DFT results

Compound & Symmetry & Theory & Result \\
\hline
Ir3PtSc2Si4 & #115 & r2SCAN & Drude plasma frequency 3.96 eV; rms Fermi velocity ⟨v_F²⟩^(1/2) 5.47 ×10⁵ m/s; figure of merit ρ0λ 17.4 ×10⁻¹⁶ Ω m²; lowest Drude plasma frequency 2.43 eV; maximum plasma frequency 4.53 eV; figure of merit ρλ along the optimal transport axis 13.2 ×10⁻¹⁶ Ω m² \\
AuBa2Sn2 & #12 & r2SCAN & Drude plasma frequency 1.92 eV; rms Fermi velocity ⟨v_F²⟩^(1/2) 2.73 ×10⁵ m/s; figure of merit ρ0λ 40.4 ×10⁻¹⁶ Ω m²; lowest Drude plasma frequency 1.29 eV; maximum plasma frequency 2.53 eV; figure of merit ρλ along the optimal transport axis 26.8 ×10⁻¹⁶ Ω m² \\
In3RhY8 & #186 & r2SCAN & Drude plasma frequency 0.33 eV; rms Fermi velocity ⟨v_F²⟩^(1/2) 1.55 ×10⁵ m/s; figure of merit ρ0λ 792 ×10⁻¹⁶ Ω m²; lowest Drude plasma frequency 0.29 eV; maximum plasma frequency 0.35 eV; figure of merit ρλ along the optimal transport axis 754 ×10⁻¹⁶ Ω m² \\
Co4NbZn & #216 & r2SCAN & Drude plasma frequency 3.63 eV; rms Fermi velocity ⟨v_F²⟩^(1/2) 2.33 ×10⁵ m/s; figure of merit ρ0λ 9.48 ×10⁻¹⁶ Ω m²; spin polarization P of the electric current 9 % \\
Ta5Tc3 & P4/mmm & r2SCAN & Drude plasma frequency 5.23 eV; rms Fermi velocity ⟨v_F²⟩^(1/2) 7.79 ×10⁵ m/s; figure of merit ρ0λ 14.6 ×10⁻¹⁶ Ω m²; lowest Drude plasma frequency 4.17 eV; maximum plasma frequency 5.68 eV; figure of merit ρλ along the optimal transport axis 12.5 ×10⁻¹⁶ Ω m² \\
Te2Y & #71 & r2SCAN+rVV10 & Drude plasma frequency 3.86 eV; rms Fermi velocity ⟨v_F²⟩^(1/2) 7.45 ×10⁵ m/s; figure of merit ρ0λ 30.6 ×10⁻¹⁶ Ω m²; lowest Drude plasma frequency 0.85 eV; maximum plasma frequency 6.29 eV; figure of merit ρλ along the optimal transport axis 14.0 ×10⁻¹⁶ Ω m² \\
B4Ir5Ru & #12 & r2SCAN & Drude plasma frequency 6.78 eV; rms Fermi velocity ⟨v_F²⟩^(1/2) 8.27 ×10⁵ m/s; figure of merit ρ0λ 9.07 ×10⁻¹⁶ Ω m²; lowest Drude plasma frequency 6.09 eV; maximum plasma frequency 7.61 eV; figure of merit ρλ along the optimal transport axis 6.66 ×10⁻¹⁶ Ω m² \\
MoPd3 & #166 & r2SCAN & Drude plasma frequency 6.66 eV; rms Fermi velocity ⟨v_F²⟩^(1/2) 4.59 ×10⁵ m/s; figure of merit ρ0λ 6.41 ×10⁻¹⁶ Ω m²; lowest Drude plasma frequency 4.93 eV; maximum plasma frequency 7.38 eV; figure of merit ρλ along the optimal transport axis 5.16 ×10⁻¹⁶ Ω m² \\
Ag6Mg & #166 & r2SCAN & Drude plasma frequency 8.25 eV; rms Fermi velocity ⟨v_F²⟩^(1/2) 12.7 ×10⁵ m/s; figure of merit ρ0λ 9.48 ×10⁻¹⁶ Ω m²; lowest Drude plasma frequency 8.01 eV; maximum plasma frequency 8.36 eV; figure of merit ρλ along the optimal transport axis 9.22 ×10⁻¹⁶ Ω m² \\
Au7YZn5 & #44 & r2SCAN & Drude plasma frequency 4.98 eV; rms Fermi velocity ⟨v_F²⟩^(1/2) 7.10 ×10⁵ m/s; figure of merit ρ0λ 14.9 ×10⁻¹⁶ Ω m²; lowest Drude plasma frequency 4.69 eV; maximum plasma frequency 5.19 eV; figure of merit ρλ along the optimal transport axis 14.4 ×10⁻¹⁶ Ω m² \\
Cl4O3Tc2 & #12 & r2SCAN+rVV10 & Drude plasma frequency 2.72 eV; rms Fermi velocity ⟨v_F²⟩^(1/2) 7.22 ×10⁵ m/s; figure of merit ρ0λ 47.7 ×10⁻¹⁶ Ω m²; lowest Drude plasma frequency 0.04 eV; maximum plasma frequency 4.72 eV; figure of merit ρλ along the optimal transport axis 15.9 ×10⁻¹⁶ Ω m² \\
Al8Ga3Sr3 & #71 & r2SCAN & Drude plasma frequency 4.60 eV; rms Fermi velocity ⟨v_F²⟩^(1/2) 7.14 ×10⁵ m/s; figure of merit ρ0λ 17.8 ×10⁻¹⁶ Ω m²; lowest Drude plasma frequency 4.26 eV; maximum plasma frequency 4.90 eV; figure of merit ρλ along the optimal transport axis 16.5 ×10⁻¹⁶ Ω m² \\
Al9Y11Zn4 & #65 & r2SCAN & Drude plasma frequency 2.44 eV; rms Fermi velocity ⟨v_F²⟩^(1/2) 3.22 ×10⁵ m/s; figure of merit ρ0λ 29.0 ×10⁻¹⁶ Ω m²; lowest Drude plasma frequency 1.65 eV; maximum plasma frequency 3.51 eV; figure of merit ρλ along the optimal transport axis 15.3 ×10⁻¹⁶ Ω m² \\
SrHfAs2 & R-3m & r2SCAN & Drude plasma frequency 1.72 eV; rms Fermi velocity ⟨v_F²⟩^(1/2) 5.38 ×10⁵ m/s; figure of merit ρ0λ 91.1 ×10⁻¹⁶ Ω m²; lowest Drude plasma frequency 1.44 eV; maximum plasma frequency 1.84 eV; figure of merit ρλ along the optimal transport axis 81.6 ×10⁻¹⁶ Ω m² \\
MnCuZnGa & F-43m & r2SCAN & Drude plasma frequency 6.87 eV; rms Fermi velocity ⟨v_F²⟩^(1/2) 7.71 ×10⁵ m/s; figure of merit ρ0λ 9.74 ×10⁻¹⁶ Ω m²; spin polarization P of the electric current 55 % \\
N4RhTi6 & #63 & r2SCAN & Drude plasma frequency 3.11 eV; rms Fermi velocity ⟨v_F²⟩^(1/2) 2.85 ×10⁵ m/s; figure of merit ρ0λ 15.8 ×10⁻¹⁶ Ω m²; lowest Drude plasma frequency 2.56 eV; maximum plasma frequency 3.62 eV; figure of merit ρλ along the optimal transport axis 12.8 ×10⁻¹⁶ Ω m² \\
BaCoGaMg2 & #123 & r2SCAN & Drude plasma frequency 2.06 eV; rms Fermi velocity ⟨v_F²⟩^(1/2) 3.55 ×10⁵ m/s; figure of merit ρ0λ 45.0 ×10⁻¹⁶ Ω m²; lowest Drude plasma frequency 1.87 eV; maximum plasma frequency 2.39 eV; figure of merit ρλ along the optimal transport axis 31.8 ×10⁻¹⁶ Ω m² \\
Co3Ni7 & #38 & r2SCAN & Drude plasma frequency 6.38 eV; rms Fermi velocity ⟨v_F²⟩^(1/2) 4.44 ×10⁵ m/s; figure of merit ρ0λ 7.69 ×10⁻¹⁶ Ω m²; lowest Drude plasma frequency 6.27 eV; maximum plasma frequency 6.54 eV; figure of merit ρλ along the optimal transport axis 6.72 ×10⁻¹⁶ Ω m² \\
ZrTe3 & P21/m & r2SCAN+rVV10 & Drude plasma frequency 3.33 eV; rms Fermi velocity ⟨v_F²⟩^(1/2) 6.33 ×10⁵ m/s; figure of merit ρ0λ 32.8 ×10⁻¹⁶ Ω m²; lowest Drude plasma frequency 0.73 eV; maximum plasma frequency 5.23 eV; figure of merit ρλ along the optimal transport axis 15.2 ×10⁻¹⁶ Ω m² \\
InLaPt & #189 & r2SCAN & Drude plasma frequency 3.22 eV; rms Fermi velocity ⟨v_F²⟩^(1/2) 3.42 ×10⁵ m/s; figure of merit ρ0λ 18.8 ×10⁻¹⁶ Ω m²; lowest Drude plasma frequency 2.86 eV; maximum plasma frequency 3.84 eV; figure of merit ρλ along the optimal transport axis 12.8 ×10⁻¹⁶ Ω m² \\
Fe2IrPt6 & #69 & r2SCAN & Drude plasma frequency 3.62 eV; rms Fermi velocity ⟨v_F²⟩^(1/2) 3.37 ×10⁵ m/s; figure of merit ρ0λ 14.0 ×10⁻¹⁶ Ω m²; lowest Drude plasma frequency 3.19 eV; maximum plasma frequency 4.08 eV; figure of merit ρλ along the optimal transport axis 11.6 ×10⁻¹⁶ Ω m² \\
Cu2Ni2P4Sr3 & #164 & r2SCAN & Drude plasma frequency 3.14 eV; rms Fermi velocity ⟨v_F²⟩^(1/2) 4.79 ×10⁵ m/s; figure of merit ρ0λ 25.5 ×10⁻¹⁶ Ω m²; lowest Drude plasma frequency 0.17 eV; maximum plasma frequency 3.84 eV; figure of merit ρλ along the optimal transport axis 17.0 ×10⁻¹⁶ Ω m² \\
Al3CuNb12 & #47 & r2SCAN & Drude plasma frequency 3.09 eV; rms Fermi velocity ⟨v_F²⟩^(1/2) 2.39 ×10⁵ m/s; figure of merit ρ0λ 13.5 ×10⁻¹⁶ Ω m²; lowest Drude plasma frequency 2.97 eV; maximum plasma frequency 3.16 eV; figure of merit ρλ along the optimal transport axis 12.7 ×10⁻¹⁶ Ω m² \\
CaSc5Al3 & P63/mcm & r2SCAN & Drude plasma frequency 2.16 eV; rms Fermi velocity ⟨v_F²⟩^(1/2) 2.35 ×10⁵ m/s; figure of merit ρ0λ 28.1 ×10⁻¹⁶ Ω m²; lowest Drude plasma frequency 1.71 eV; maximum plasma frequency 2.86 eV; figure of merit ρλ along the optimal transport axis 15.4 ×10⁻¹⁶ Ω m² \\